Calculated properties

Q: What does HSE06 give for the (010) B3CaHO6 surface (#33) (top layer OH, then O, from the bulk band edges)?
A: The surface IP is 8.21 eV.